DFT results

## HfTeSe [P3m1]
r2SCAN+rVV10 results
energy above hull: 8 meV/atom
cohesive energy: 5.22 eV/atom
states at Fermi level: 0.03 per eV per atom
unenhanced Sommerfeld coefficient: 0.24 mJ/(mol K²)
density: 7.60 g/cm³
formation energy with spin-orbit coupling: -1.251 eV/atom